| Crystal | Symmetry | Theory | Remark | Result |
|---|---|---|---|---|
| Sr3Zn9Al2 | Immm, #71 | r2SCAN meta-GGA | - | electric field gradient (EFG) Vzz at aluminum nuclei 1.39 ×10²¹ V/m²; EFG asymmetry parameter η at the Al site 0.73; magnitude of the Al quadrupole coupling constant 4.91 MHz; highest-frequency Al NQR line 1.36 MHz |
| Rb3Ag4Cl9 | R-3m | HSE06 hybrid DFT | - | computed VBM–CBM gap 0.0 eV |
| SrMg4Ag5 | P4/mmm, #123 | r2SCAN meta-GGA | doubtful | N(E) within ~0.2 eV of EF 0.405 states/eV per atom |
| YbNiO3 | P21/c, #14 | r2SCAN+U shifted to the HSE06 gap | - | refractive index in the long-wavelength limit 3.49; ion-clamped dielectric constant 12.2; real part of the complex refractive index at 589 nm 2.49; double refraction at long wavelengths 0.227; optical anisotropy Δn (589 nm) 0.230; optical absorption edge at 1 μm⁻¹ (direct transitions only) 1.30 eV |
| Sr6HfO8 | Fm-3m | r2SCAN meta-GGA | - | highest phonon frequency ω_max 581 1/cm; ⟨ωph⟩ 256 1/cm; Debye characteristic temperature from the first moment of the phonon spectrum 492 K; largest phonon band gap 65 1/cm; zero-point energy 47.7 meV atom⁻¹; constant-volume specific heat capacity at 298 K 0.388 J g⁻¹ K⁻¹ |
| CuAu3Zn4 | R-3m, #166 | r2SCAN meta-GGA | - | computed VBM–CBM gap 0.0 eV |
| Ir2CuZn | C2/m, #12 | r2SCAN meta-GGA | - | stiffness coefficient c11 389 GPa; stiffness coefficient c12 144 GPa; stiffness coefficient c13 181 GPa; stiffness coefficient c22 413 GPa; stiffness coefficient c23 203 GPa; stiffness coefficient c33 373 GPa |
| La3Ag3Sb4 | I-43d, #220 | LMBJ | - | reciprocal of the direction-averaged inverse hole effective mass 0.588 m_0 |